First-principles data

With r2SCAN+D3(BJ), we obtain for ordered GaTe0.25Se0.25S0.5 (space group No. 8) a mean separation ⟨d⟩ between gallium and its 4 closest neighbors of 2.444 Å.